{"formula": "Eu₂TeI₂", "sg": "#164", "xc": "r2SCAN+rVV10", "formation energy relative to the convex hull [meV per atom]": 10, "E_coh [eV per atom]": 3.93, "mass density [g/cm3]": 5.70, "formation energy with SOC [eV per atom]": -1.875}
{"formula": "PdSBr₂", "sg": "#2", "xc": "r2SCAN+rVV10", "formation energy relative to the convex hull [meV per atom]": 28, "E_coh [eV per atom]": 2.92, "mass density [g/cm3]": 4.98}
{"formula": "KTl2AlF6", "sg": "Fm-3m", "xc": "r²SCAN", "formation energy relative to the convex hull [meV per atom]": 0.0, "E_coh [eV per atom]": 4.36, "mass density [g/cm3]": 6.03, "formation energy with SOC [eV per atom]": -2.934}
{"formula": "AuF₃", "sg": "#167", "lab value": "AuF3 (P6122): density = 6.7 g/cm³ (293 K, pycnometry), formation enthalpy = -86.9 kcal/mol (single crystal, 298 K)", "xc": "r²SCAN", "formation energy relative to the convex hull [meV per atom]": 115, "E_coh [eV per atom]": 2.55, "mass density [g/cm3]": 6.13, "formation energy with SOC [eV per atom]": -1.069}
{"formula": "U₂PaK₃O₉", "sg": "#164", "xc": "r²SCAN", "formation energy relative to the convex hull [meV per atom]": 0.0, "E_coh [eV per atom]": 6.28, "mass density [g/cm3]": 6.64, "formation energy with SOC [eV per atom]": -3.282}
{"formula": "TiHf₂Mg₃N₆", "sg": "#12", "xc": "r²SCAN", "formation energy relative to the convex hull [meV per atom]": 25, "E_coh [eV per atom]": 5.89, "mass density [g/cm3]": 7.23, "formation energy with SOC [eV per atom]": -1.616}
{"formula": "AlTlK₂O₄", "sg": "#82", "xc": "r²SCAN", "formation energy relative to the convex hull [meV per atom]": 75, "E_coh [eV per atom]": 4.26, "mass density [g/cm3]": 4.71, "formation energy with SOC [eV per atom]": -1.915}
{"formula": "RuGd₆Si₂S₁₄", "sg": "#143", "xc": "r²SCAN", "formation energy relative to the convex hull [meV per atom]": 0.0, "E_coh [eV per atom]": 5.34, "mass density [g/cm3]": 5.33}